DFT results

With r2SCAN+U, we obtain for hexagonal CuFeO₂ a unit cell volume (8 atoms) of 91.68 Å³.
Calculations on RbAg₂SbS₄ [P3₂21] with r2SCAN meta-GGA yield a unit cell volume (24 atoms) of 646.3 Å³ and a volume per atom of 26.93 Å³.
With HSE06 hybrid DFT, we obtain for Sc₄N₃ [I4/mmm] a unit cell volume (14 atoms) of 182.4 Å³ and a volume per atom of 13.03 Å³.
Calculations on La₆Ge₃I₅ [C2/m] with r2SCAN+rVV10 yield a unit cell volume of 1014 Å³ and a number of formula units Z of 2.
With optB88-vdW, we obtain for CsRbClI [P4mm] a unit cell volume of 189.8 Å³, a number of formula units Z of 1 and a volume per atom of 47.45 Å³.
Calculations on Cu₂Ge [P6̄2m] with DFT (PBEsol) yield a unit cell volume (9 atoms) of 116.5 Å³.
With r2SCAN meta-GGA, we obtain for Pb2MgN6Ge6O6 [R-3] a unit cell volume (hexagonal axes, Z = 3) of 972.2 Å³ and a volume per atom of 15.43 Å³.
With r2SCAN+rVV10, we obtain for HfZr2Ru3Fe3Si3 [Imm2] a unit cell volume of 328.5 Å³ and a number of formula units Z of 2.